Calculated properties

crystal, space group, functional, remark, result
P21/m Y2S3(10-1) with a Pm-3m HfIr3(100) overlayer, -, r2SCAN+rVV10 with HSE06 band edges, this method failed a lab check: a barrier's change between two metals on one substrate, φ_Bn 0.20 eV; φ_Bp 2.15 eV
Mo4V3Ta, #47, r2SCAN, -, shortest V–Mo bond length 2.60 Å; shortest Ta–Mo bond length 2.70 Å
Al5Co4Si, #156, r2SCAN, -, shear modulus G 96 GPa; Young's modulus E 238 GPa
I-42d CuBSe2(101)/F-43m SiGe(110) junction, -, r2SCAN+rVV10, -, separation work 1.34 J m⁻²; shortest nearest-neighbor distance across the interface 2.22 Å; interface dipole -0.445 eV
Hf3CoSe6, #148, r2SCAN, -, second-order elastic constant C11 133 GPa; second-order elastic constant C12 29.2 GPa; second-order elastic constant C13 29.9 GPa; second-order elastic constant C33 96.5 GPa; second-order elastic constant C44 35.0 GPa; second-order elastic constant C14 -0.3 GPa
B-type Pm2O3, -, r2SCAN, -, V/N 15.3 Å³ per atom
Y3Sb2Se, #164, r2SCAN+rVV10, -, Y 4d orbital occupancy per atom 2.0; occupied Y 4d band center relative to the Fermi level -3.33 eV; Sb 5s orbital occupancy per atom 1.5; occupied Sb 5s band center relative to the Fermi level -9.74 eV; Sb 5p orbital occupancy per atom 3.9; occupied Sb 5p band center relative to the Fermi level -2.85 eV
Cd6BeTe7, #146, optPBE-vdW, -, average electron effective mass 0.07 m_e